First-principles data

[DFT (r2SCAN)] Ba2PtO3 in Immm: field gradient Vzz (Ba) = -5.52 ×10²¹ V/m², field gradient's asymmetry (Ba) = 0.04, quadrupole coupling size (Ba) = 31.5 MHz, highest NQR line (Ba) = 15.7 MHz